Within r2SCAN meta-GGA, BiSF (P63mc) is found to have a density-of-states mass of conduction electrons of 1.2 m₀, an effective DOS Nc (T = 300 K) of 3.5e+19 cm^-3, an energy difference between the first and second conduction bands of 0.00 eV, a hole effective mass mh* of 0.82 m₀, a mdh* of 2.9 m₀ and an effective DOS Nv (T = 300 K) of 1.3e+20 cm^-3. Within r2SCAN meta-GGA, Nd2ThPN5 (I4/mcm) is found to have a density-of-states mass of conduction electrons of 1.0 m₀, an effective DOS Nc (T = 300 K) of 2.6e+19 cm^-3, an energy difference between the first and second conduction bands of 0.52 eV, a hole effective mass mh* of 0.76 m₀, a mdh* of 2.3 m₀ and an effective DOS Nv (T = 300 K) of 8.7e+19 cm^-3. SrIn2CrF8 (P-1) was studied in r²SCAN+U, where its density-of-states mass of conduction electrons equals 0.55 m₀, its effective DOS Nc (T = 300 K) equals 1e+19 cm^-3, its spacing of the two lowest conduction bands in the spin channel of the CBM equals 1.34 eV, its exchange splitting between the conduction band minima of the two spin channels equals 0.05 eV, its hole effective mass mh* equals 22 m₀ and its mdh* equals 9.0 m₀. Within r²SCAN+rVV10, Na2SrCeTe4 (P2/m) is found to have a density-of-states mass of conduction electrons of 30 m₀, an effective DOS Nc (T = 300 K) of 4.1e+21 cm^-3, an energy difference between the first and second conduction bands of 0.00 eV, a hole effective mass mh* of 1.6 m₀, a mdh* of 4.2 m₀ and an effective DOS Nv (T = 300 K) of 2.1e+20 cm^-3. Within r²SCAN+rVV10, Rb2MnNp3S8 (R3m) is found to have a density-of-states mass of conduction electrons of 13 m₀, an effective DOS Nc (T = 300 K) of 1.2e+21 cm^-3, a spacing of the two lowest conduction bands in the spin channel of the CBM of 0.02 eV, a hole effective mass mh* of 3.4 m₀, a mdh* of 4.1 m₀ and an effective DOS Nv (T = 300 K) of 2.1e+20 cm^-3. Within r2SCAN meta-GGA, K4AgZn3F12 (Im-3m) is found to have a density-of-states mass of conduction electrons of 9.4 m₀, an effective DOS Nc (T = 300 K) of 7.2e+20 cm^-3, a spacing of the two lowest conduction bands in the spin channel of the CBM of 3.82 eV, a hole effective mass mh* of 1.5 m₀, a mdh* of 1.5 m₀ and an effective DOS Nv (T = 300 K) of 4.4e+19 cm^-3. Ag2PbFeF8 (P2/m) was studied in r²SCAN+U, where its density-of-states mass of conduction electrons equals 4.7 m₀, its effective DOS Nc (T = 300 K) equals 2.6e+20 cm^-3, its spacing of the two lowest conduction bands in the spin channel of the CBM equals 3.35 eV, its exchange splitting between the conduction band minima of the two spin channels equals 2.15 eV, its hole effective mass mh* equals 6.6 m₀ and its mdh* equals 5.1 m₀. Within r2SCAN meta-GGA, Ti2NiPtGe2 (Pm) is found to have a density-of-states mass of conduction electrons of 1.6 m₀, an effective DOS Nc (T = 300 K) of 5.1e+19 cm^-3, an energy difference between the first and second conduction bands of 0.32 eV, a hole effective mass mh* of 1.8 m₀, a mdh* of 2.9 m₀ and an effective DOS Nv (T = 300 K) of 1.3e+20 cm^-3. Within r²SCAN+rVV10, PaSeCl2 (P21/m) is found to have a density-of-states mass of conduction electrons of 13 m₀, an effective DOS Nc (T = 300 K) of 1.2e+21 cm^-3, a spacing of the two lowest conduction bands in the spin channel of the CBM of 0.02 eV, a mdh* of 29 m₀, an effective DOS Nv (T = 300 K) of 3.9e+21 cm^-3 and a spacing between the uppermost valence band and the next one of like spin of 0.03 eV. BaGaThN3 (P21/m) was studied in r2SCAN meta-GGA, where its density-of-states mass of conduction electrons equals 0.38 m₀, its effective DOS Nc (T = 300 K) equals 5.8e+18 cm^-3, its energy difference between the first and second conduction bands equals 0.21 eV, its hole effective mass mh* equals 1.1 m₀, its mdh* equals 2.5 m₀ and its effective DOS Nv (T = 300 K) equals 1e+20 cm^-3. Within r²SCAN+rVV10, TcBr3Cl (Cc) is found to have a density-of-states mass of conduction electrons of 9.6 m₀, an effective DOS Nc (T = 300 K) of 7.4e+20 cm^-3, a spacing of the two lowest conduction bands in the spin channel of the CBM of 0.01 eV, a hole effective mass mh* of 6.2 m₀, a mdh* of 7.2 m₀ and an effective DOS Nv (T = 300 K) of 4.8e+20 cm^-3. Ga2AlVO6 (C2/c) was studied in r²SCAN+U, where its density-of-states mass of conduction electrons equals 14 m₀, its effective DOS Nc (T = 300 K) equals 1.3e+21 cm^-3, its spacing of the two lowest conduction bands in the spin channel of the CBM equals 0.60 eV, its hole effective mass mh* equals 6.6 m₀, its mdh* equals 5.6 m₀ and its effective DOS Nv (T = 300 K) equals 3.4e+20 cm^-3. BaCoO3 (Cmcm) was studied in r²SCAN+U, where its density-of-states mass of conduction electrons equals 3.0 m₀, its effective DOS Nc (T = 300 K) equals 1.3e+20 cm^-3, its spacing of the two lowest conduction bands in the spin channel of the CBM equals 0.54 eV, its hole effective mass mh* equals 9.8 m₀, its mdh* equals 14 m₀ and its effective DOS Nv (T = 300 K) equals 1.4e+21 cm^-3. Within r2SCAN meta-GGA, CaGa2Se4 (Fddd) is found to have a density-of-states mass of conduction electrons of 1.0 m₀, an effective DOS Nc (T = 300 K) of 2.5e+19 cm^-3, an energy difference between the first and second conduction bands of 0.17 eV, a hole effective mass mh* of 0.85 m₀, a mdh* of 1.6 m₀ and an effective DOS Nv (T = 300 K) of 5.2e+19 cm^-3. LiMnIO6 (P312) was studied in r2SCAN meta-GGA, where its density-of-states mass of conduction electrons equals 2.8 m₀, its effective DOS Nc (T = 300 K) equals 1.2e+20 cm^-3, its spacing of the two lowest conduction bands in the spin channel of the CBM equals 0.29 eV, its hole effective mass mh* equals 2.8 m₀, its mdh* equals 2.7 m₀ and its effective DOS Nv (T = 300 K) equals 1.1e+20 cm^-3. Within r²SCAN+U, Cu2NiAsO6 (C2/c) is found to have a density-of-states mass of conduction electrons of 9.5 m₀, an effective DOS Nc (T = 300 K) of 7.3e+20 cm^-3, a spacing of the two lowest conduction bands in the spin channel of the CBM of 0.51 eV, a hole effective mass mh* of 3.9 m₀, a mdh* of 3.6 m₀ and an effective DOS Nv (T = 300 K) of 1.7e+20 cm^-3. Within r²SCAN+rVV10, Ca2ZnSbAs (P21/m) is found to have a density-of-states mass of conduction electrons of 2.1 m₀, an effective DOS Nc (T = 300 K) of 7.6e+19 cm^-3, an energy difference between the first and second conduction bands of 0.00 eV, a hole effective mass mh* of 0.22 m₀, a mdh* of 0.34 m₀ and an effective DOS Nv (T = 300 K) of 5e+18 cm^-3. Zr2TiPt4Sb4 (I-42m) was studied in r2SCAN meta-GGA, where its density-of-states mass of conduction electrons equals 0.40 m₀, its effective DOS Nc (T = 300 K) equals 6.3e+18 cm^-3, its energy difference between the first and second conduction bands equals 0.16 eV, its hole effective mass mh* equals 0.49 m₀, its mdh* equals 1.5 m₀ and its effective DOS Nv (T = 300 K) equals 4.8e+19 cm^-3. Within r²SCAN+rVV10, Ba2Ag3US6 (C2/m) is found to have a density-of-states mass of conduction electrons of 7.3 m₀, an effective DOS Nc (T = 300 K) of 5e+20 cm^-3, a spacing of the two lowest conduction bands in the spin channel of the CBM of 0.01 eV, a hole effective mass mh* of 1.3 m₀, a mdh* of 1.9 m₀ and an effective DOS Nv (T = 300 K) of 6.5e+19 cm^-3. Within r2SCAN meta-GGA, Li2PdRh2O6 (C2/m) is found to have a density-of-states mass of conduction electrons of 3.2 m₀, an effective DOS Nc (T = 300 K) of 1.5e+20 cm^-3, an energy difference between the first and second conduction bands of 0.45 eV, a hole effective mass mh* of 7.4 m₀, a mdh* of 14 m₀ and an effective DOS Nv (T = 300 K) of 1.4e+21 cm^-3. C18H18Br2N2O2 (P-1) was studied in r²SCAN+rVV10, where its density-of-states mass of conduction electrons equals 5.2 m₀, its effective DOS Nc (T = 300 K) equals 3e+20 cm^-3, its energy difference between the first and second conduction bands equals 0.01 eV, its hole effective mass mh* equals 4.6 m₀, its mdh* equals 4.6 m₀ and its effective DOS Nv (T = 300 K) equals 2.4e+20 cm^-3. SrPdGeO5 (C2/c) was studied in r2SCAN meta-GGA, where its density-of-states mass of conduction electrons equals 1.2 m₀, its effective DOS Nc (T = 300 K) equals 3.4e+19 cm^-3, its energy difference between the first and second conduction bands equals 0.39 eV, its hole effective mass mh* equals 2.2 m₀, its mdh* equals 7.6 m₀ and its effective DOS Nv (T = 300 K) equals 5.3e+20 cm^-3. Within r2SCAN meta-GGA, Ba2ScSbO6 (Fm-3m) is found to have a density-of-states mass of conduction electrons of 1.2 m₀, an effective DOS Nc (T = 300 K) of 3.4e+19 cm^-3, an energy difference between the first and second conduction bands of 1.01 eV, a hole effective mass mh* of 2.0 m₀, a mdh* of 6.7 m₀ and an effective DOS Nv (T = 300 K) of 4.4e+20 cm^-3. ordered Hg0.2Cd0.8Se (P3m1) was studied in r²SCAN+rVV10, where its density-of-states mass of conduction electrons equals 0.069 m₀, its effective DOS Nc (T = 300 K) equals 4.6e+17 cm^-3, its energy difference between the first and second conduction bands equals 0.55 eV, its hole effective mass mh* equals 0.99 m₀, its mdh* equals 1.3 m₀ and its effective DOS Nv (T = 300 K) equals 3.8e+19 cm^-3.